DFT results

## Sr4RhTaO8 in Cmmm, N on O's site, site 8o at 0.25 0 0.25, in the growth that favours it most
r2SCAN with HSE06 band edges results
defect formation enthalpy with the Fermi energy at midgap: 2.34 eV